Ni2NaO4 (Pc) by r2SCAN+U -> magnetic moment 0.00 μB per formula unit
Zr3Hf4N (P6322) by PBEsol -> total spin moment 0.00 μB/formula unit
GaSBr (Pca21) by HSE06+D3 -> magnetic moment per formula unit 0.00 μB
Ru2GeSi (P21) by r2SCAN -> total spin moment per formula unit 0.00 μB
Ge2TeSe (P63mc) by r2SCAN+D4 -> net moment per formula unit 0.00 μB
Ag2TmSbS4 (C2) by r2SCAN+rVV10 (remark: 4f moments left out) -> magnetic moment 0.00 μB/formula unit
NbIrBe (Pnma) by r2SCAN -> total moment μ_tot 0.00 μB per formula unit
Sc5Se6S2 (P21) by r2SCAN+rVV10 (remark: the magnetic order is undecided) -> magnetic moment per formula unit 0.09 μB
V2CrO6 (Pc) by r2SCAN+U -> net magnetic moment 4.00 μB per formula unit
DyInI3Cl (P21/c) by r2SCAN+rVV10 (remark: 4f moments left out) -> total magnetic moment 0.00 μB/formula unit
Li2ZrTeO6 (R3) by r2SCAN -> net moment per formula unit 0.00 μB
HoIr (Pm-3m) by MS2 (remark: 4f moments left out) -> magnetic moment 0.00 μB/formula unit
TlPdTb2 (Fm-3m) by PBE (remark: 4f moments left out) -> magnetic moment per formula unit 0.00 μB
MnK2F2Cl4 (I4/mmm) by rMS-RPBEl (remark: another spin order may be lower) -> total spin moment 3.00 μB per formula unit
Al2MgAs2 (R-3m) by r2SCAN -> net moment 0.00 μB/formula unit
YLaTe3 (Cmcm) by BEEF-vdW -> magnetic moment per formula unit 0.00 μB
rhombohedral RbGeI3 (R3m) by r2SCAN+rVV10 -> magnetic moment 0.00 μB per formula unit
Ni3GeTe2 (P63/mmc) by r2SCAN -> total moment μ_tot 0.00 μB per formula unit
AgFe (P4/mmm) by PW91 -> total magnetic moment 2.81 μB per formula unit
Pd6TaNa (P4/mmm) by r2SCAN -> total spin moment per formula unit 0.00 μB
V2Zn2O7 (P21/c) by r2SCAN -> net moment 0.00 μB/formula unit
Hg5Mg4Ba (R-3m) by r2SCAN+rVV10 -> total spin moment 0.00 μB per formula unit
V3NbSe6Te2 (P3m1) by optPBE-vdW (remark: another spin order may be lower) -> total magnetic moment per formula unit 2.79 μB
CoSi2O6 (C2) by r2SCAN+U -> total spin moment per formula unit 0.00 μB
Sn3Al2BiP2S12Br (P1) by r2SCAN+rVV10 -> net magnetic moment 0.00 μB/formula unit
IrNiSr2O6 (C2/m) by r2SCAN+U -> magnetic moment per formula unit 0.00 μB
NiGeI (P4/nmm) by r2SCAN+rVV10 -> total spin moment 0.00 μB/formula unit
Zn2Ir3Fe (Cmmm) by OFR2 (remark: other calculations of this phase find no net moment) -> total spin moment per formula unit 3.97 μB
CrMn4Ti3 (Im-3m) by LDA (remark: doubtful: the smearing may have much effect on the result) -> total spin moment per formula unit 0.00 μB
Heusler MnRu2Si by BEEF-vdW (remark: in its own antiferromagnetic order) -> net magnetic moment 0.00 μB per formula unit
Cu5LiCs2Se6 (P42/nnm) by r2SCAN -> net moment per formula unit 0.00 μB
NiCdO2 (P3m1) by LDA (remark: another spin order may be lower) -> total moment μ_tot 1.87 μB per formula unit